Calculated properties

With r2SCAN+rVV10 with HSE06 band edges, we obtain for a Cd vacancy (V_Cd) in monoclinic CdPSbSn (Cc, No. 9) (remark: further charges may be stable) a transition level above valence band (0/-2) of 0.23 eV and a transition level below conduction band (0/-2) of 0.36 eV. With r2SCAN, we obtain for orthorhombic AlB14Mg (at T = 300 K) (remark: metallic, and in good metals electrons carry most of the heat; the lattice part leaves out scattering by electrons, so may be too high) a lattice thermal conductivity (a) of 16 W/(m K), a lattice thermal conductivity (b) of 7.7 W/(m K) and a lattice thermal conductivity (c) of 12 W/(m K). With DD-RSH-CAM, we obtain for Ti on Pb's site in pre-perovskite PbTiO3 (I4/m) (remark: further charges may be stable) a transition level above valence band (+2/+1) of 2.59 eV. With r2SCAN, we obtain for a (100) slab of cubic CoNi3Si8 (Pm-3m, No. 221) (4 Si termination above CoNi) a work function of 4.9 eV. Calculations on monoclinic Al2Cl2STe (Cm, No. 8) with r2SCAN+rVV10 shifted to the HSE06 gap yield an onset of direct absorption at 1 per μm of 3.22 eV, a theoretical onset above band gap of 0.06 eV, an onset of direct absorption at 10 per μm of 4.81 eV, a direct absorption at 589 nm of 0.00 per μm and an efficiency of an ideal solar cell 0.5 μm thick by direct absorption of 2.6 %. With r2SCAN+rVV10 with HSE06 band edges, we obtain for P63/mmc MoSe2(0001) on Fm-3m BaSe(100) a valence offset (film less substrate) of -0.16 eV and a conduction offset (film less substrate) of -1.43 eV. With r2SCAN, we obtain for InAlP2(110) contacted by WB2 an interface energy of 1.69 J/m². With r2SCAN, we obtain for a (010) slab of orthorhombic RhZnZr (Cmcm, No. 63) (half a layer of Zn termination above Rh) a tensile surface stress averaged over directions of 1.6 N/m. With r2SCAN, we obtain for monoclinic Hf2NiPtSi4 (Pm, No. 6) (biaxially strained by +0.75% in the (001) plane) a density of states within about 0.2 eV of the Fermi level of 0.267 states/eV per atom, an energy relative to the unstrained cell of 1.207 meV/atom and a mean in-plane stress, positive in tension of 1.670 GPa. With r2SCAN+U, we obtain for FrTi3F9 (C2/m) a magnetic moment of 0.3 μB/atom. With HSE06, we obtain for a chemically disordered alloy of GaTe1−xSex (x = 0.886) (P6_3/mmc, No. 194) a gaps to the conduction edge at other points (M) of 1.85 eV and a gaps to the conduction edge at other points (K) of 2.08 eV. With r2SCAN, we obtain for triclinic Ba7O15Ta3 (P1, No. 1) an other spins edge below the valence band top of 0.01 eV and an other spins edge above the conduction band bottom of 3.59 eV. Calculations on rhombohedral AlPd4YZn2 (R-3m, No. 166) with r2SCAN yield a plasma frequency of 6.03 eV, a rms Fermi velocity of 7.83 ×10⁵ m/s, a resistivity times mean free path of 10.9 ×10⁻¹⁶ Ω m², a lowest plasma frequency of 4.88 eV, a highest plasma frequency of 6.53 eV and a resistivity times mean free path along best axis of 9.47 ×10⁻¹⁶ Ω m². Calculations on antiperovskite Co3NZn with r2SCAN yield a magnetic moment of 0.7 μB/atom. Calculations on half-Heusler TiIrAs (F-43m) (at 8 GPa) with r2SCAN yield a lowest optical phonon at the zone centre (negative if imaginary) of 217.3 cm⁻¹. With r2SCAN, we obtain for orthorhombic B2Ir2Mg (Fddd, No. 70) a mean interband ε2 from 800 to 2500 nm of 18.